TiPdGe (space group P-62m), +3.6% biaxial strain in the (0001) plane, other dimensions held; r2SCAN meta-GGA; lowest ω_opt(Γ) (< 0 if imaginary): 65.49 cm^-1
PdSeO3 (space group P21/m), -2.4% biaxial strain in the (001) plane; DFT-LDA; lowest ω_opt(Γ) (< 0 if imaginary): 95.25 cm^-1